Calculated properties

Ta3Co5B2 [P4/mbm]
functional: DFT (r2SCAN)
stiffness matrix element C11: 416 GPa
stiffness matrix element C12: 149 GPa
stiffness matrix element C13: 203 GPa
stiffness matrix element C33: 396 GPa
stiffness matrix element C44: 183 GPa
stiffness matrix element C66: 134 GPa

In7Cr9S24 [Cm]
functional: DFT (r2SCAN)
hole effective mass along the c axis: 1.1 mₑ
hole effective mass perpendicular to the bc plane: 16 mₑ